First-principles data

Crystal, Symmetry, Theory, Unit cell volume [Å³], Number of formula units Z
titanium dioxide (TiO2), Pnma, PBE+U, 213.4, 4